Calculated properties

compound & method & remark & ΔV_th [V] & added stack thickness Δt [Å] & formation energy per cation from the crystalline oxide [eV] \\
\hline
a-SiO2/largely crystalline HfO2 with a layer of (Lu,Ho)O_x, Lu:Ho = 75:25 & r2SCAN meta-GGA & a learned potential made the glass & -0.136 & 2.443 & 0.123 \\
amorphous SiO2/largely crystalline HfO2 with an oxide layer of 50% In and 50% Li & r2SCAN meta-GGA & a learned potential made the glass & -0.662 & 1.673 & -0.132 \\
amorphous SiO2–HfO2 dielectric stack incorporating a layer of Y–Sn–O with cation fractions of 75% Y and 25% Sn & r2SCAN meta-GGA & a learned potential made the glass & -0.248 & 2.62 & 0.153 \\
a-SiO2/largely crystalline HfO2 with a layer of (Zr,Nb)O_x, Zr:Nb = 75:25 & r2SCAN meta-GGA & a learned potential made the glass & -0.087 & 2.816 & 0.250 \\
a-SiO2/largely crystalline HfO2 with a layer of (Sn,Sr)O_x, Sn:Sr = 75:25 & r2SCAN meta-GGA & a learned potential made the glass & -0.288 & 2.699 & 0.205 \\
amorphous SiO2/largely crystalline HfO2 with an oxide layer of 50% Na and 50% Zr & r2SCAN meta-GGA & a learned potential made the glass & -0.966 & 2.120 & -0.503 \\
a-SiO2/largely crystalline HfO2 with a layer of (Ga,Ti)O_x, Ga:Ti = 75:25 & r2SCAN meta-GGA & a learned potential made the glass & 0.077 & 2.183 & 0.301 \\
a-SiO2/largely crystalline HfO2 with a layer of (Pr,W)O_x, Pr:W = 50:50 & r2SCAN meta-GGA & a learned potential made the glass & -0.408 & 3.567 & -0.284 \\
amorphous SiO2/largely crystalline HfO2 with an oxide layer of Bi (dose 10.9×10¹⁴ cations/cm²) & r2SCAN meta-GGA & a learned potential made the glass; this method failed its lab check & -0.987 & 4.644 & -0.235 \\
a-SiO2/largely crystalline HfO2 with a layer of (Tb,Pr)O_x, Tb:Pr = 75:25 & r2SCAN meta-GGA & a learned potential made the glass & -0.464 & 2.646 & -0.194 \\